LaAu<sub>4</sub>Pd (F-43m)
functional: TM
conventional cell volume (Z = 4): 467.9 Å³

Ga<sub>3</sub>Al (P4/mmm)
functional: DFT (LDA)
unit cell volume: 67.38 Å³
number of formula units Z: 1